At the r²SCAN+rVV10 level, C10H6Ag2N10O6 (C2/c) shows a V/N of 10.9 A^3/atom.

At the DFT-HSE06 level, Zr_Ta (next to 2 Ir and 6 W) in IrTa4W3 (Pmmm, no. 47) (substitution level 1/16) shows a ΔE_sub of 0.61 eV.

At the DFT-r2SCAN level, TiMo6 (R-3m) shows a mean Ti Bader volume of 9.9 Å3 and a mean Mo Bader volume of 16.6 Å3.

According to PET-MAD-S 1.6 (machine-learned potential), NbO6Ta2W (R3, no. 146) has an elastic constant C44 of 132.7 GPa, a max. Γ phonon freq. (computed cell) of 583.1 cm^-1, a VRH Poisson's ratio of 0.317, an isotropic aggregate V_P of 5.863 km s⁻¹, a v_t (polycrystal) of 3.035 km s⁻¹ and an elastic-constant Debye temperature T_D of 450.2 K.

According to r²SCAN+rVV10, a random mixed crystal of GaxMn1−xSb (x = 0.733) (F-43m, no. 216) has a mean separation between nearest-neighbor gallium and antimony atoms of 2.64 Å and a mean separation between nearest-neighbor manganese and antimony atoms of 2.67 Å.

According to PET-OMAD-S+D3(BJ) (machine-learned potential), AlGa5Sb6 (P3m1, no. 156) has a V/N of 27.6 A^3/atom.

At the r²SCAN+U level, CoO2 (Pbcn, no. 60) shows a partial DOS of Co 3d states at E_F per eV and Co atom of 0.13 and a partial DOS of O 2p states at E_F per eV and O atom of 0.10.

At the r²SCAN+rVV10 level, C3H4Cl2CuN2S (P21/c, no. 14) shows a per-atom electron population of the occupied Cu(3d) states of 9.3, a Cu 3d-band center vs. VBM (occupied states) of -2.08 eV, a per-atom electron population of the occupied C(2p) states of 2.7, a C 2p-band center vs. VBM (occupied states) of -5.26 eV, a per-atom electron population of the occupied N(2p) states of 3.4 and a N 2p-band center vs. VBM (occupied states) of -5.45 eV.

According to r²SCAN+U, CoCuNiO4 (C2/m, no. 12) has a m(Cu) of 0.61 μ_B and a m(Ni) of -1.15 μ_B.

At the r²SCAN with HSE06 band edges level, v_Cl in CaClHO (P63mc, no. 186) (remark: further charges may be stable) shows a trap level E_t − E_v (0/+1) of 5.17 eV, a trap depth E_c − E_t (0/+1) of 1.73 eV, a trap level E_t − E_v (−1/0) of 6.17 eV and a trap depth E_c − E_t (−1/0) of 0.73 eV.

At the r²SCAN+rVV10 level, 62.7Bi2O3·19.1Al2O3·18.2SiO2 glass (remark: a learned potential made the glass; this method failed its lab check; its conductivities tend to be low) shows a k_AF (T = 600 K) of 0.573 W/mK.

At the DFT-r2SCAN level, Rh2S6Ta9 (P-62m, no. 189) shows a single-crystal elastic constant C11 of 195 GPa, a single-crystal elastic constant C12 of 113 GPa, a single-crystal elastic constant C13 of 102 GPa, a single-crystal elastic constant C33 of 212 GPa and a single-crystal elastic constant C44 of 67.0 GPa.

According to HSE06 with spin–orbit coupling, CB electrons in glaserite-type K3NaO8Se2 (P-3m1, no. 164) has a thermopower S with 1e+18 carriers/cm³ at 900 K of -556 μV/K, a thermopower S with 1e+19 carriers/cm³ at 900 K of -359 μV/K and a thermopower S with 1e+20 carriers/cm³ at 900 K of -174 μV/K.

At the PET-OMat-S (machine-learned potential) level, Y3Tl (Pm-3m) shows a bulk modulus of 46 GPa.

According to r²SCAN with spin–orbit coupling, hole transport in AsF6K (R-3, no. 148) (remark: The holes are so heavy that they may hop rather than move in bands, which the calculation assumes) has a thermopower S with 1e+18 carriers/cm³ at 300 K of 781 μV/K, a thermopower S with 1e+19 carriers/cm³ at 300 K of 583 μV/K, a thermopower S with 1e+20 carriers/cm³ at 300 K of 385 μV/K and a thermopower S with 1e+21 carriers/cm³ at 300 K of 195 μV/K.

According to r²SCAN+U, La2Mo2O7 (I41/a, no. 88) has a N_v at 300 K of 2e+20 cm^-3, a valence-band separation E_v1 − E_v2 within the VBM spin channel of 0.03 eV and an absolute energy difference between the majority- and minority-spin VBMs of 2.18 eV.

At the PET-OMat-S (machine-learned potential) level, Pb2Se4SnZn (R-3m, no. 166) shows a lowest optical phonon frequency at Γ (imaginary shown as negative) of -33.44 cm^-1.

At the DFT-PBEsol level, Ba2O3Sr (Immm, no. 71) (remark: doubtful) shows a directional harmonic mean hole mass ⟨1/m_h*⟩⁻¹ of 0.919 m₀.

According to DFT-HSE06, Li_i in anatase O2Ti (I41/amd, no. 141) has a trap level E_t − E_v (0/+1) of 3.68 eV and a trap depth E_c − E_t (0/+1) of 0.00 eV.

According to r²SCAN+rVV10, Ba2RhIrGe2 (P-4m2) has an asymmetry parameter of the electric field gradient at Ba of 0.09, a main component V_zz of the EFG tensor at Rh of 1.61 ×10²¹ V/m², an asymmetry parameter of the electric field gradient at Rh of 0.00, a main component V_zz of the EFG tensor at Ge of 1.32 ×10²¹ V/m², a Ge quadrupolar coupling magnitude of 6.26 MHz and a highest-frequency Ge NQR line of 1.04 MHz.

According to DFT-PBEsol, KNaMg2As2 (P4mm) has a lowest optical phonon frequency at Γ (imaginary shown as negative) of 85.77 cm^-1.

According to r²SCAN+rVV10, Rh(111) on ZrSiO4(101) (zircon structure) has a separation between the metal and substrate slabs of 2.22 Å.

According to DFT-PBEsol, As3Ga5PSb (Imm2, no. 44) (remark: without LO-TO splitting) has a highest optical phonon frequency at Γ of 339 cm^-1.

According to SevenNet-l3i5 (machine-learned potential), Ca2N2S (C2/c, no. 15) (+0.8% [010] uniaxial strain) (remark: without LO-TO splitting) has a highest optical phonon frequency at Γ of 1670 cm^-1.

According to DFT-r2SCAN, Cs3O4Pt2 (Cmcm, no. 63) has a valence-band separation E_v1 − E_v2 within the VBM spin channel of 0.00 eV.

According to DFT-PBEsol, In3LaPt (I4mm, no. 107) has a lowest optical phonon frequency at Γ (imaginary shown as negative) of 30.25 cm^-1.

At the DFT-r2SCAN level, La2Pd17Sr5 (P3m1, no. 156) shows an E_f of -0.68 eV/atom.

According to r²SCAN+rVV10, IIrLa (P-3m1, no. 164) has an interband imaginary permittivity ε″ at 3 eV of 12 and an interband imaginary permittivity ε″ at 5 eV of 7.7.

According to r²SCAN+rVV10, TaRu(101)/Bi2MoO6(110) has a minimum interfacial distance of 1.86 Å and an interface dipole of 0.57 eV.

According to r²SCAN+rVV10 shifted to the HSE06 gap, Cs2Y2US6 (C2/m) has an index of refraction at 589 nm for light polarized perpendicular to the ab-plane of 2.01, an index of refraction at 589 nm along a principal axis tilted 6° from a of 2.14 and a n(589 nm, E nearly ⊥ ac) of 2.15.

According to r²SCAN+rVV10, Ti(0001) on top of PbWO4(001) (remark: the interface didn't stay intact; this method failed its lab check) has an ideal work of separation (W_sep) of 3.08 J m⁻², a min(W_sep, 2γ_metal) of 3.08 J m⁻² and an equilibrium contact angle of 74 degrees.

According to DFT-HSE06, electrons in SmAsO4 (I41/a) has a maximum power factor per unit relaxation time (PF/τ) at 300 K of 20 ×10¹⁰ W/(m K² s), a maximum power factor per unit relaxation time (PF/τ) at 600 K of 52 ×10¹⁰ W/(m K² s) and a maximum power factor per unit relaxation time (PF/τ) at 900 K of 76 ×10¹⁰ W/(m K² s).